DFT results

At the r2SCAN+U+rVV10 level, FeSb2F8 (space group P-1, No. 2) shows an atomic volume of 14.4 Å³/atom.

At the HSE06+BSE level, Na2H2ClF3 (space group Pm, No. 6) (under biaxial strain of +1.5% in the (001) plane) shows a lowest direct exciton binding energy of 1.562 eV, an energy of the lowest optically active exciton of 4.683 eV and a refractive index at 589 nm including excitonic effects of 1.476.